With r2SCAN meta-GGA, we obtain for rhombohedral Rh12SrSi6 (R-3m) a volume of 15.2 Å³ per atom.